Calculated properties

compound, space group, functional, remark, result
CeCuS2, "P2_1/c, no. 14", r2SCAN, -, total spin moment 1.0 μB per formula unit
Pd4NiCoSn2, "Pmmm, no. 47", PBEsol, another spin order may be lower, magnetic moment 1.23 μB per formula unit
BaZn2O3, Cmc21, r2SCAN+rVV10, -, total spin moment 0.00 μB per formula unit
MgCoO2, "Pmn2_1, no. 31", HSE03, another spin order may be lower, total magnetic moment 3.0 μB per formula unit
CsPtTeO6, "P312, no. 149", r2SCAN, -, total spin moment 1.00 μB/formula unit
Zr4N3H, "R3m, no. 160", r2SCAN, -, magnetic moment per formula unit 0.00 μB
barium chlorofluoride, "P6_3/mmc, no. 194", r2SCAN0, -, net moment 0.00 μB/formula unit
Mn3Co4Pb, "P4/mmm, no. 123", PBEsol, another spin order may be lower, magnetic moment 13.01 μB per formula unit
K6SrSi4O12, "C2/m, no. 12", PBEsol, -, magnetic moment per formula unit 0.00 μB
Pt4GaSi3, "Pm, no. 6", r2SCAN, -, total spin moment 0.00 μB per formula unit
CrCu7, "Fm-3m, no. 225", vdW-DF2, -, total magnetic moment 4.10 μB per formula unit
CsNaCdSe2, "I-4m2, no. 119", r2SCAN+rVV10, -, magnetic moment 0.00 μB/formula unit
FeO, C2/c, HSE06, -, magnetic moment per formula unit 0.00 μB
Zr6CuBi2, "P-62m, no. 189", r2SCAN, -, M_tot 0.00 μB per formula unit
Gd4Co3Ga16, "P4/mmm, no. 123", r2SCAN, -, net magnetic moment 0.00 μB per formula unit
ZrPt, "P6_3/mmc, no. 194", PBE, -, magnetic moment per formula unit 0.00 μB
HfVSe2Te2, "P-6m2, no. 187", r2SCAN+rVV10, another spin order may be lower, net magnetic moment 1.16 μB/formula unit
Re2Os, "P6_3/mmc, no. 194", optB86b-vdW, -, magnetic moment per formula unit 0.00 μB
TlSe-type InGaTe2, -, PBE, -, net magnetic moment 0.00 μB/formula unit
Ti8C2N3, "R-3m, no. 166", r2SCAN, -, total magnetic moment 0.00 μB per formula unit
fluorite europous fluoride, -, r2SCAN+rVV10, the magnetic order is undecided, total spin moment 7.00 μB per formula unit
CaMg2Fe2O5, Cm, PBE+U, -, magnetic moment per formula unit 0.00 μB
B2 PdMn, "Pm-3m, no. 221", r2SCAN, not the ground state, total magnetic moment per formula unit 4.57 μ_B
GaTi3O6, P63/mcm, r2SCAN+U, -, net moment per formula unit 0.00 μB
ZrTi2N3, "Immm, no. 71", r2SCAN, -, total magnetic moment per formula unit 0.00 μB
Fe2Ni2Tl2Te3S, C2, PBEsol, not the ground state, magnetic moment 4.59 μB/formula unit
CaGaO(BO3), "Ccc2, no. 37", HSE06, -, total magnetic moment 0.00 μB per formula unit
BaAu2S2, "I4_1/amd, no. 141", r2SCAN, -, net magnetic moment 0.00 μB/formula unit
uranium(V) oxide, "R3m, no. 160", r2SCAN, -, total spin moment 2.00 μB/formula unit
Ca13Zr2Ir2, "I4/mmm, no. 139", r2SCAN, -, net moment 1.16 μB/formula unit
Ga4SnSb2Se, "I-42m, no. 121", r2SCAN+rVV10, -, magnetic moment per formula unit 0.00 μB
BeMnO2, "Pna2_1, no. 33", HSE06, -, magnetic moment 0.00 μB/formula unit